At the r2SCAN+U level, monoclinic MgCuSrF$_{6}$ (space group C2/c, No. 15) shows a magnetisation of 0.094 T.